body-centered tetragonal NbO2 in I41/a / HSE06 hybrid DFT / magnetic moment per formula unit: 0.00 μB
YOI in P4/nmm / r2SCAN meta-GGA / net moment per formula unit: 0.00 μB
trigonal Ba3 Mn1 O6 Sb2 in P-3m1 / LDA+U (remark: other calculations of this phase find no net moment) / total spin moment per formula unit: 4.69 μB
MgAlSi in Pnma / r2SCAN meta-GGA / total magnetic moment: 0.00 μB per formula unit
tetragonal Cu1 Hf2 Sb3 in P-4m2 / r2SCAN meta-GGA / magnetic moment per formula unit: 0.00 μB
tetragonal Al1 Si1 Tc1 in I4mm / r2SCAN+rVV10 / total magnetic moment: 0.00 μB per formula unit
CeAgPO in R-3m / r2SCAN+rVV10 / total magnetic moment: 0.00 μB/formula unit
tetragonal Gd1 O4 V1 in P4/nbm / DFT (PBEsol) (remark: other calculations of this phase find no net moment) / net magnetisation per formula unit: 7.00 Bohr magnetons
Heusler MnRu2Sn / HISS (remark: not the ground state) / total magnetic moment: 3.67 μB per formula unit
trigonal As2 Be1 Ca1 Zn1 in P-3m1 / r2SCAN+rVV10 / total spin moment per formula unit: 0.00 μB
cubic Cl6 Te1 Tl2 in Fm-3m / r2SCAN+rVV10 / magnetic moment: 0.00 μB/formula unit
monoclinic Cl1 I5 Zn2 in P21/m / r2SCANh / magnetic moment: 0.00 μB per formula unit
trigonal Cu1 Fe1 I1 Se1 in P3m1 / r2SCAN+rVV10 / total magnetic moment per formula unit: 0.00 μB
tetragonal Cu9 Ga1 Mg2 Sn4 Te16 in P-42m / r2SCAN+rVV10 / magnetic moment per formula unit: 0.00 μB
orthorhombic Mo1 O5 Y2 in Pnma / r2SCAN meta-GGA / magnetic moment: 0.00 μB/formula unit
rhombohedral Fe9 Gd1 Th2 in R3m / r2SCAN meta-GGA (remark: another spin order may be lower) / net moment: 25.83 μB/formula unit
orthorhombic Cr2 P1 in Pnma / AM05 (remark: other calculations of this phase find no net moment) / net moment: 0.95 μB/formula unit
orthorhombic Cd3 Mn1 Se4 in Pmm2 / r2SCAN meta-GGA / magnetic moment per formula unit: 0.00 μB
cubic Al1 Co2 Ru1 in Fm-3m / HSE06 hybrid DFT / magnetic moment: 4.94 μB per formula unit
hexagonal B2 Pu1 Rh3 in P6/mmm / r2SCAN meta-GGA / total magnetic moment per formula unit: 0.00 μB
Tl-2212 (Tl2Ba2CaCu2O8) / revPBE / magnetic moment: 0.00 μB/formula unit
orthorhombic Al3 Ga3 Mn2 in C222 / HSE06 hybrid DFT (remark: another spin order may be lower) / net moment per formula unit: 7.26 μB
monoclinic Fe2 Pd5 in C2/c / DFT (PBEsol) / magnetic moment per formula unit: 7.89 μB
monoclinic Al1 Dy2 O6 Sc1 in P21/c / r2SCAN meta-GGA (remark: 4f moments left out) / magnetic moment per formula unit: 0.00 μB
ZnSe in Fm-3m / r2SCAN+rVV10 / magnetic moment per formula unit: 0.00 μB
monoclinic Fe7 Zr2 in C2/m / r2SCAN meta-GGA / total magnetic moment: 15.56 μB per formula unit
orthorhombic Cl1 Er1 S1 in Pmmn / BEEF-vdW (remark: other calculations of this phase find no net moment) / total magnetic moment per formula unit: 3.0 μB
triclinic Bi4 Nb10 O36 Tc1 U1 in P-1 / r2SCAN meta-GGA (remark: the magnetic order is undecided) / total magnetic moment: 3.00 μB per formula unit
Ca3Ag2Al7 in R-3m / r2SCAN meta-GGA / total magnetic moment per formula unit: 0.00 μB
cubic Cs1 H6 Mg2 Na1 in Fm-3m / r2SCAN meta-GGA / magnetic moment: 0.00 μB per formula unit
triclinic B1 Br1 C20 F14 in P-1 / r2SCAN+D4 / net magnetic moment: 0.00 μB/formula unit
orthorhombic O4 Ti1 V1 in Cmmm / DFT (PBEsol) / net moment: 1.00 μB/formula unit